First-principles data

[PBEsol] hexagonal RhB: magnetic moment = 0.00 μB per atom
[r²SCAN+D3(BJ)-ATM] GaNbO4 (C2/m, monoclinic), +1.5% equibiaxial strain in (001), other strain components zero: calculated electronic band gap = 3.99 eV
[a dielectric-dependent hybrid with spin–orbit coupling] SrHfxGe1−xO3 (x = 0.5)/BaTiO3 interface, pseudomorphic on SrTiO3(001): Ev(SrHf0.5Ge0.5O3) - Ev(BaTiO3) = -0.693 eV, calculated band gap Eg of SrHf0.5Ge0.5O3 = 7.176 eV, calculated band gap Eg of BaTiO3 = 3.203 eV
[HISS] TiRhNi4 (F-43m, cubic): electronic DOS in a window of about ±0.4 eV centered on the Fermi energy = 0.563 states/eV per atom
[r2SCAN] CaZn3 (Pnma): N(EF) = 0.42 per eV per atom
[r2SCAN] Mg2Ni3In3 (P63/mcm): ħω_p = 3.82 eV, root mean square (RMS) electron velocity on the Fermi surface = 5.58 ×10⁵ m/s, figure of merit ρ0λ = 20.5 ×10⁻¹⁶ Ω m², smallest principal plasma frequency = 3.81 eV, largest principal value of ωp = 3.86 eV, ρλ product along the best axis = 18.1 ×10⁻¹⁶ Ω m²
[r²SCAN with HSE06 band edges] CuSe2–Ge(110) interface (remark: this method failed its lab check): n-type Schottky barrier = 0.51 eV, p-type Schottky barrier = 0.14 eV
[r²SCAN+rVV10] BaCdF4 (C2/c, monoclinic): mass density = 5.23 g/cm3, cohesive energy Ec = 4.51 eV per atom